DFT results

Compound  Space group  Functional  Result
Ca$_{3}$(BO$_{3}$)$_{2}$ (tricalcium diborate)  No. 2  DFT-r2SCAN  field gradient Vzz (B) 2.70 ×10²¹ V/m²; field gradient's asymmetry (B) 0.19; quadrupole coupling size (B) 2.65 MHz; highest NQR line (B) 1.33 MHz
La$_{3}$P$_{8}$Ru$_{8}$Y  No. 123  DFT-r2SCAN  field gradient Vzz (Y) -3.97 ×10²¹ V/m²; field gradient's asymmetry (Y) 0.00
InLaPdPt  No. 187  DFT-r2SCAN  field gradient Vzz (Pd) 1.82 ×10²¹ V/m²; field gradient's asymmetry (Pd) 0.00; quadrupole coupling size (Pd) 29.1 MHz; highest NQR line (Pd) 8.74 MHz; field gradient Vzz (In) 18.6 ×10²¹ V/m²; field gradient's asymmetry (In) 0.00
AgGa$_{2}$Rh$_{4}$Zn  No. 123  DFT-r2SCAN  field gradient Vzz (Rh) -1.74 ×10²¹ V/m²; field gradient's asymmetry (Rh) 0.64; field gradient Vzz (Zn) -0.06 ×10²¹ V/m²; field gradient's asymmetry (Zn) 0.00; quadrupole coupling size (Zn) 0.163 MHz; highest NQR line (Zn) 0.049 MHz
Mg4GaSn  C2/m  DFT-r2SCAN  field gradient Vzz (Ga) 4.88 ×10²¹ V/m²; field gradient's asymmetry (Ga) 0.47; quadrupole coupling size (Ga) 20.2 MHz; highest NQR line (Ga) 10.5 MHz; field gradient Vzz (Sn) -9.02 ×10²¹ V/m²; field gradient's asymmetry (Sn) 0.50
Cu5O2(PO4)2  P-1  DFT-r2SCAN  field gradient Vzz (P) -2.42 ×10²¹ V/m²; field gradient's asymmetry (P) 0.95
Al$_{2}$InZn$_{2}$  No. 139  DFT-r2SCAN  field gradient Vzz (Zn) -5.04 ×10²¹ V/m²; field gradient's asymmetry (Zn) 0.00; quadrupole coupling size (Zn) 14.9 MHz; highest NQR line (Zn) 4.46 MHz; field gradient Vzz (In) 1.60 ×10²¹ V/m²; field gradient's asymmetry (In) 0.00
Ba2GeSb4S10  P42/mbc  r2SCAN+rVV10  field gradient Vzz (Ba) -2.76 ×10²¹ V/m²; field gradient's asymmetry (Ba) 0.43; quadrupole coupling size (Ba) 15.7 MHz; highest NQR line (Ba) 8.10 MHz; field gradient Vzz (Ge) -1.75 ×10²¹ V/m²; field gradient's asymmetry (Ge) 0.00
AsS$_{2}$Y$_{3}$  No. 71  DFT-r2SCAN  field gradient Vzz (As) -1.18 ×10²¹ V/m²; field gradient's asymmetry (As) 0.31; quadrupole coupling size (As) 8.90 MHz; highest NQR line (As) 4.52 MHz; field gradient Vzz (S) 0.33 ×10²¹ V/m²; field gradient's asymmetry (S) 0.82
Au$_{2}$BaBi$_{2}$  No. 139  r2SCAN+rVV10  field gradient Vzz (Ba) 6.43 ×10²¹ V/m²; field gradient's asymmetry (Ba) 0.00; quadrupole coupling size (Ba) 36.7 MHz; highest NQR line (Ba) 18.3 MHz; field gradient Vzz (Bi) -47.5 ×10²¹ V/m²; field gradient's asymmetry (Bi) 0.00
F$_{7}$PaPb  No. 11  DFT-r2SCAN  field gradient Vzz (Pb) 7.83 ×10²¹ V/m²; field gradient's asymmetry (Pb) 0.88; field gradient Vzz (Pa) -10.2 ×10²¹ V/m²; field gradient's asymmetry (Pa) 0.51
Ti2FeNiPt2Al2  P-4m2  DFT-r2SCAN  field gradient Vzz (Ti) -0.78 ×10²¹ V/m²; field gradient's asymmetry (Ti) 0.89; quadrupole coupling size (Ti) 4.69 MHz; highest NQR line (Ti) 0.918 MHz; field gradient Vzz (Fe) 0.09 ×10²¹ V/m²; field gradient's asymmetry (Fe) 0.00
ordered SbTe$_{0.5}$S$_{2.5}$  No. 63  r2SCAN+rVV10  field gradient Vzz (Sb) -18.8 ×10²¹ V/m²; field gradient's asymmetry (Sb) 0.41; quadrupole coupling size (Sb) 247 MHz; highest NQR line (Sb) 71.9 MHz; field gradient Vzz (Te) -22.4 ×10²¹ V/m²; field gradient's asymmetry (Te) 0.25
C$_{6}$H$_{13}$Cl$_{3}$CoN$_{2}$  No. 4  r2SCAN+rVV10  field gradient Vzz (Co) -4.32 ×10²¹ V/m²; field gradient's asymmetry (Co) 0.35; quadrupole coupling size (Co) 43.8 MHz; highest NQR line (Co) 9.28 MHz
Cs2SeCl6  Fm-3m  r2SCAN+rVV10  field gradient Vzz (Cs) 0.00 ×10²¹ V/m²; field gradient Vzz (Se) 0.00 ×10²¹ V/m²; field gradient Vzz (Cl) 21.4 ×10²¹ V/m²; field gradient's asymmetry (Cl) 0.00; quadrupole coupling size (Cl) 42.4 MHz; highest NQR line (Cl) 21.2 MHz
Ga$_{2}$RhSr  No. 63  DFT-r2SCAN  field gradient Vzz (Ga) 8.25 ×10²¹ V/m²; field gradient's asymmetry (Ga) 0.04; quadrupole coupling size (Ga) 34.1 MHz; highest NQR line (Ga) 17.1 MHz